DFT results

- SrBO3H (P21/c, no. 14): r²SCAN + SOC magnitude of the valence-band spin splitting 0.00 meV, VB spin-splitting coefficient α 0.00 eV Å, conduction-band spin splitting 0.00 meV, spin-splitting strength α in the conduction band 0.00 eV Å
- KRbH2Cl4 (I422, no. 97): r²SCAN + SOC magnitude of the valence-band spin splitting 1 meV, conduction-band spin splitting 0.00 meV
- YSiF7 (P21/c): r²SCAN + SOC magnitude of the valence-band spin splitting 0.00 meV, VB spin-splitting coefficient α 0.00 eV Å, conduction-band spin splitting 0.00 meV, spin-splitting strength α in the conduction band 0.00 eV Å
- Ge3Sb2O9 (P63/m, no. 176): r²SCAN + SOC magnitude of the valence-band spin splitting 0.00 meV, VB spin-splitting coefficient α 0.00 eV Å, conduction-band spin splitting 0.00 meV, spin-splitting strength α in the conduction band 0.00 eV Å
- NaK2SbF6 (P21/c, no. 14): r²SCAN + SOC magnitude of the valence-band spin splitting 0.00 meV, VB spin-splitting coefficient α 0.00 eV Å, conduction-band spin splitting 0.00 meV, spin-splitting strength α in the conduction band 0.00 eV Å
- SnRb2Te2S (P-1, no. 2): r²SCAN + SOC magnitude of the valence-band spin splitting 0.00 meV, VB spin-splitting coefficient α 0.00 eV Å, conduction-band spin splitting 0.00 meV, spin-splitting strength α in the conduction band 0.00 eV Å
- pyrite PtP2: r²SCAN + SOC magnitude of the valence-band spin splitting 0.00 meV, VB spin-splitting coefficient α 0.00 eV Å, conduction-band spin splitting 0.00 meV, spin-splitting strength α in the conduction band 0.00 eV Å
- La3SiN3Se2 (R-3, no. 148): r²SCAN + SOC magnitude of the valence-band spin splitting 0.00 meV, VB spin-splitting coefficient α 0.00 eV Å, conduction-band spin splitting 0.00 meV, spin-splitting strength α in the conduction band 0.00 eV Å
- KNa3WO5 (potassium sodium tungsten oxide) (C2/m, no. 12): r²SCAN + SOC magnitude of the valence-band spin splitting 0.00 meV, VB spin-splitting coefficient α 0.00 eV Å, conduction-band spin splitting 0.00 meV, spin-splitting strength α in the conduction band 0.00 eV Å
- Cs2CeBr4Cl2 (C2/m): r²SCAN + SOC magnitude of the valence-band spin splitting 0.00 meV, VB spin-splitting coefficient α 0.00 eV Å, conduction-band spin splitting 0.00 meV, spin-splitting strength α in the conduction band 0.00 eV Å
- CaZnHf2N4 (Cmcm): r²SCAN + SOC magnitude of the valence-band spin splitting 0.00 meV, VB spin-splitting coefficient α 0.00 eV Å, conduction-band spin splitting 0.00 meV, spin-splitting strength α in the conduction band 0.00 eV Å
- C6H4N2O10Zn (C2/c, no. 15): r²SCAN + SOC magnitude of the valence-band spin splitting 0.00 meV, VB spin-splitting coefficient α 0.00 eV Å, conduction-band spin splitting 0.00 meV, spin-splitting strength α in the conduction band 0.00 eV Å
- C11H19NO6 (P-1, no. 2): r²SCAN + SOC magnitude of the valence-band spin splitting 0.00 meV, VB spin-splitting coefficient α 0.00 eV Å, conduction-band spin splitting 0.00 meV, spin-splitting strength α in the conduction band 0.00 eV Å
- K2PbSnTe4 (I-42m): r²SCAN + SOC magnitude of the valence-band spin splitting 2 meV, conduction-band spin splitting 71 meV
- pure-silica chabazite (SiO2) (R-3m, no. 166): r²SCAN + SOC magnitude of the valence-band spin splitting 0.00 meV, VB spin-splitting coefficient α 0.00 eV Å, conduction-band spin splitting 0.00 meV, spin-splitting strength α in the conduction band 0.00 eV Å
- C16H21BrO (P21, no. 4): r²SCAN + SOC magnitude of the valence-band spin splitting 0.00 meV, conduction-band spin splitting 0.00 meV
- paraelectric Sn2P2S6: r²SCAN + SOC magnitude of the valence-band spin splitting 0.00 meV, VB spin-splitting coefficient α 0.00 eV Å, conduction-band spin splitting 0.00 meV, spin-splitting strength α in the conduction band 0.00 eV Å
- Ba2LaNbO6 (Pn-3): r²SCAN + SOC magnitude of the valence-band spin splitting 0.00 meV, VB spin-splitting coefficient α 0.00 eV Å, conduction-band spin splitting 0.00 meV, spin-splitting strength α in the conduction band 0.00 eV Å
- Ga3AsTe3 (Pmn21): r²SCAN + SOC magnitude of the valence-band spin splitting 12 meV, VB spin-splitting coefficient α 0.29 eV Å, conduction-band spin splitting 8 meV, spin-splitting strength α in the conduction band 0.49 eV Å
- CsNiCuH6 (cesium nickel copper hydride) (P312, no. 149): r²SCAN + SOC magnitude of the valence-band spin splitting 23 meV, VB spin-splitting coefficient α 0.14 eV Å, conduction-band spin splitting 19 meV
- BiMgTaO5 (bismuth magnesium tantalum oxide) (Pbca, no. 61): r²SCAN + SOC magnitude of the valence-band spin splitting 0.00 meV, VB spin-splitting coefficient α 0.00 eV Å, conduction-band spin splitting 0.00 meV, spin-splitting strength α in the conduction band 0.00 eV Å
- C8H14O4 (P1, no. 1): r²SCAN + SOC magnitude of the valence-band spin splitting 2 meV, conduction-band spin splitting 0.00 meV
- Cs4OI2 (I4/mmm): r²SCAN + SOC magnitude of the valence-band spin splitting 0.00 meV, VB spin-splitting coefficient α 0.00 eV Å, conduction-band spin splitting 0.00 meV, spin-splitting strength α in the conduction band 0.00 eV Å
- CeIn2WO8 (cerium indium tungsten oxide) (Cmmm, no. 65): r²SCAN + SOC magnitude of the valence-band spin splitting 0.00 meV, VB spin-splitting coefficient α 0.00 eV Å, conduction-band spin splitting 0.00 meV, spin-splitting strength α in the conduction band 0.00 eV Å